Calculated properties

[r²SCAN+rVV10] beta-PbLi in No. 221: volume of the conventional unit cell = 43.62 Å³, number of atoms in the cell = 2, volume per atom = 21.81 Å³
[DFT (PBEsol)] Cs2MgSn3Se8 in P212121: volume of the conventional unit cell = 1842 Å³, number of formula units Z = 4
[PET-OMAD-S (machine-learned potential)] B2Al4N3As3 in Cm: volume of the conventional unit cell = 357.8 Å³, number of atoms in the cell = 24, volume per atom = 14.91 Å³
[DFT-LDA] AlBAs2 in C2/m: volume of the conventional unit cell (16 atoms) = 281.0 Å³
[r²SCAN+rVV10] SrSb2 in No. 11: volume of the conventional unit cell (Z = 2) = 191.0 Å³
[r2SCAN meta-GGA] Heusler AlPd2Hf: volume of the conventional unit cell (16 atoms) = 259.4 Å³
[MACE-MPA-0 (machine-learned potential)] Ru6Nb5Ta in No. 71: volume of the conventional unit cell (24 atoms) = 387.6 Å³
[DFT-LDA] WMoGe in P3m1: volume of the conventional unit cell (Z = 1) = 45.24 Å³